Simulation summary

We ran r2SCAN+rVV10 on potassium hexafluoroplatinate(IV) (K₂PtF₆) (space group Pnnm, #58) and found that its cell volume (Z = 2) is 256.0 Å³. When potarite (PdHg) (space group P4/mmm, #123) is calculated with r²SCAN, the cell volume is 34.98 Å³ and the number of atoms in the cell is 2. We ran AM05 on HgAsSb (space group P3m1, #156) and found that its cell volume is 75.22 Å³ and its number of formula units Z is 1. We ran r²SCAN on nickel rhodium arsenide (NiRhAs₆) (space group Pmmn, #59) and found that its cell volume is 598.4 Å³, its number of formula units Z is 4 and its volume per atom is 18.70 Å³. When nickel germanide (NiGe₄) (space group P4/nbm, #125) is calculated with GGA-PBEsol, the cell volume is 163.8 Å³, the number of atoms in the cell is 10 and the volume per atom is 16.38 Å³. We ran r²SCAN on calcium cobalt oxide (Ca₃Co₂O₆) (space group R-3c, #167) and found that its cell volume (hexagonal axes, 66 atoms) is 733.3 Å³ and its volume per atom is 11.11 Å³. When intermetallic CuAgIn₁₂Bi₂ (space group I4/mmm, #139) is calculated with GAM, the cell volume (Z = 2) is 853.0 Å³. When lead aluminum bismuth oxide (Pb₂AlBiO₆) (space group Fm-3m, #225) is calculated with HSE06, the cell volume is 507.2 Å³ and the number of atoms in the cell is 40.